Mo4P3Te2 [#194] by r2SCAN+D4 → volume 17.7 Å³ per atom
K2AuI [#11] by r2SCAN+rVV10 shifted to the HSE06 gap → refractive index at long wavelengths 2.29, electronic permittivity 5.22, refractive index at 589 nm 2.85, birefringence at long wavelengths 0.559, birefringence at 589 nm 1.577, onset of direct absorption at 1 per μm 1.76 eV
CdPdF6 [#148], F self-interstitial by r2SCAN with HSE06 band edges → transition level above valence band (+1/0) 0.58 eV, transition level below conduction band (+1/0) 3.50 eV, transition level above valence band (0/-1) 2.44 eV, transition level below conduction band (0/-1) 1.64 eV
Pt6GeSi2 [#65] by SCAN → density of states within about 0.4 eV of the Fermi level 0.260 states/eV per atom
VCrFe4 [#216] by r²SCAN (remark: doubtful) → net moment 1.87 μB per atom
Rh4IrPt3 [#12] by r²SCAN → mean Bader basin volume (Rh) 13.3 Å³, mean Bader basin volume (Ir) 15.0 Å³, mean Bader basin volume (Pt) 15.5 Å³
V6CrMn [Amm2] by r²SCAN → log moment slope with log volume 8.32, hydrostatic bulk modulus 97.0 GPa
Be3Zn2Se2Te3 [R3m] by HSE06 → mean electron mass 0.21 electron masses